Calculated properties

Task: estimate the the Boltzmann equation for a metal (r2SCAN, scaled by Ziman's formula, with PBEsol's spin-orbit correction) result for tetragonal La₅SiTe₄ (space group No. 87).
Answer: phonon-limited resistivity at 77 K by Ziman's formula in r2SCAN, with any correction for spin-orbit coupling 5.69 μΩ cm